{"compound": "RhIn2", "space_group": "Pnma", "method": "HSE06", "conventional cell volume [Å³]": 234.9, "number of atoms in the cell": 12}
{"compound": "Mg2LaHgP3", "space_group": "P63/mmc", "method": "PBEsol", "conventional cell volume (14 atoms) [Å³]": 328.8, "volume per atom [Å³]": 23.49}
{"compound": "C12H12CdCl2N2", "space_group": "C2/c", "method": "r²SCAN+rVV10", "conventional cell volume (116 atoms) [Å³]": 1238}
{"compound": "SnSi3", "space_group": "P3m1", "method": "GFN1-xTB (tight binding)", "conventional cell volume [Å³]": 96.48, "number of atoms in the cell": 4}